DFT results

orthorhombic SrPb4Se4S (Immm); HSE; unit cell volume (20 atoms) 581.7 Å³
tetragonal NaCu2SbS4 (I-42m); GGA-PBEsol; unit cell volume 340.7 Å³; number of formula units Z 2; volume per atom 21.29 Å³
tetragonal AuAlOSe (P4/nmm); GGA-PBEsol; unit cell volume (Z = 2) 127.4 Å³
monoclinic ZnCrO4 (P2/c); PET-OMAD-S (machine-learned potential); unit cell volume 118.3 Å³; number of atoms in the cell 12
monoclinic Sn3Ge3SeSTe4 (Cm); PBE0; unit cell volume (24 atoms) 689.6 Å³; volume per atom 28.73 Å³
tetragonal TbMnSb2 (P4/nmm); r²SCAN; unit cell volume (8 atoms) 197.3 Å³
orthorhombic NaAs (P2_12_12_1); PET-OMat-S (machine-learned potential); unit cell volume (16 atoms) 398.7 Å³
monoclinic Co3TeO6 (C2/c); r²SCAN+U; unit cell volume (Z = 12) 1357 Å³; volume per atom 11.31 Å³
Al2Te3 (R-3); GGA-PBEsol; unit cell volume (hexagonal axes, Z = 6) 797.2 Å³
orthorhombic K2TaNbO6 (Imm2); HSE; unit cell volume 256.1 Å³; number of atoms in the cell 20
rhombohedral Pb7S2Se5 (R-3m); MACE-MPA-0 (machine-learned potential); unit cell volume (hexagonal axes, Z = 3) 1233 Å³
ZrTeS4 (P2/m); r²SCAN+D3(BJ); unit cell volume 142.6 Å³; number of formula units Z 1
rock-salt TaC (Fm-3m); GGA-PBEsol; unit cell volume (8 atoms) 87.46 Å³; volume per atom 10.93 Å³
orthorhombic La2InN (Cmcm); r²SCAN; unit cell volume 390.1 Å³; number of atoms in the cell 16
rhombohedral RbAcSeTe (R3m); GGA-PBEsol; unit cell volume (hexagonal axes) 462.2 Å³; number of formula units Z 3
Si2N (P42/mnm); PET-OMat-S (machine-learned potential); unit cell volume 125.6 Å³; number of formula units Z 2
cubic HfIrCuAl (F-43m); PET-OMAD-S (machine-learned potential); unit cell volume (Z = 4) 241.8 Å³
hexagonal Ta4SnC2Se (P-6m2); mBEEF; unit cell volume (Z = 1) 118.9 Å³; volume per atom 14.86 Å³
stannite Cu2HgGeS4 (I-42m); PET-OMAD-S (machine-learned potential); unit cell volume 310.9 Å³; number of atoms in the cell 16
monoclinic BiNbO4 (C2/c); r²SCAN; unit cell volume (24 atoms) 316.1 Å³
monoclinic WTa3STe7 (Pm); rev-vdW-DF2; unit cell volume (Z = 1) 304.8 Å³
hexagonal In2SnN (P6_3/mmc); r²SCAN; unit cell volume 161.1 Å³; number of formula units Z 2; volume per atom 20.14 Å³
tetragonal LaBi2O4I (P4/mmm); BEEF-vdW; unit cell volume 163.8 Å³; number of formula units Z 1
FeOsO4 (Cmmm); r²SCAN; unit cell volume 126.6 Å³; number of formula units Z 2